Simulation summary

[HSE06+SOC] Ga4Sb3As [I-42m]: undoped Seebeck coefficient at 600 K in the density-of-states scattering model = -542 μV K⁻¹, undoped Seebeck coefficient at 900 K in the density-of-states scattering model = -355 μV K⁻¹